First-principles data

Calculations on Cr2Si [Cmmm] with the learned potential PET-OMATPES, at its own relaxed structure and not DFT's yield a mean atomic volume of the MLFF-optimized structure of 11.66 A^3/atom, an E_f (MLIP energies, MLIP-relaxed geometries) of -0.242 eV atom⁻¹ and a formation energy with respect to competing phases, with relaxations and energies from the same ML interatomic potential of 91 meV per atom.
With r²SCAN+SOC, we obtain for holes in SrNb2O4 [Pbcm] a Seebeck coefficient S at T = 300 K and doping concentration 1e+18 cm⁻³ of 440 μV K⁻¹, a Seebeck coefficient S at T = 300 K and doping concentration 1e+19 cm⁻³ of 247 μV K⁻¹, a Seebeck coefficient S at T = 300 K and doping concentration 1e+20 cm⁻³ of 92 μV K⁻¹ and a Seebeck coefficient S at T = 300 K and doping concentration 1e+21 cm⁻³ of 25 μV K⁻¹.
Calculations on LaNi4Ag [F-43m] with DFT (PBEsol) yield a speed of sound (longitudinal, polycrystalline) of 4.775 km/s, a transverse wave speed cT in a polycrystalline solid of 2.384 km/s and a θD from the mean sound velocity of 327.6 K.
Calculations on Y2ScRu5B2 [P4/mbm] with r2SCAN meta-GGA yield a reflectance dip wavelength of 500 nm and a dip reflectance of 38 %.